Computed values

Task: estimate the rev-vdW-DF2 result for SiICl2 [C2/m, #12].
Answer: total spin moment 0.00 μB per formula unit

Q: What does DFT (r2SCAN) give for Na3TmTl4 [I-4m2] (remark: 4f moments left out)?
A: The total spin moment is 0.00 μB/formula unit.

Task: estimate the r²SCAN+rVV10 result for CsSbSe2 [P-1, #2].
Answer: total magnetic moment 0.00 μB per formula unit

Task: estimate the hybrid DFT (HSE06) result for aluminum telluride [Cmc21, #36].
Answer: net magnetic moment 0.00 μB/formula unit

Q: What does DFT (PBE) give for MnFeO2 [I41/amd] (remark: another spin order may be lower)?
A: The net magnetic moment per formula unit is 8.58 μB.

Q: What does DFT (r2SCAN) give for Sr5Ti2O9 [I4/mmm, #139]?
A: The total magnetic moment is 0.00 μB/formula unit.

Q: What does DFT (r2SCAN) give for CrTaTe4 [P2/m] (remark: another spin order may be lower)?
A: The total magnetic moment is 2.77 μB/formula unit.

Q: What does DFT (r2SCAN) give for Cu2Ga3Al3TeS9 [P1]?
A: The total magnetic moment is 0.00 μB/formula unit.

Q: What does DFT (r2SCAN) give for PuRh2 [Fd-3m]?
A: The total spin moment is 4.74 μB per formula unit.

Task: estimate the DFT (LDA) result for Zr2Os3Ga [P63/mmc, #194].
Answer: magnetic moment 0.00 μB/formula unit

Task: estimate the r²SCAN+rVV10 result for CoAl2S4 [I-4].
Answer: total spin moment 0.00 μB/formula unit

Task: estimate the MS-B86bl result for ZrFe2OsB2 [Cmmm] (remark: another spin order may be lower).
Answer: magnetic moment per formula unit 2.60 μB

Task: estimate the DFT (r2SCAN) result for KOsOF4 [C2/m, #12].
Answer: net magnetic moment 0.00 μB/formula unit

Q: What does r²SCAN+rVV10 give for Sr2LaIn5As6 [P3m1, #156]?
A: The total spin moment per formula unit is 0.00 μB.

Q: What does DFT (PBEsol) give for B2 CoFe [Pm-3m, #221]?
A: The total spin moment per formula unit is 4.41 μB.

Task: estimate the DFT (r2SCAN) result for Cu2ZrTiO6 [C2/c, #15].
Answer: magnetic moment per formula unit 0.00 μB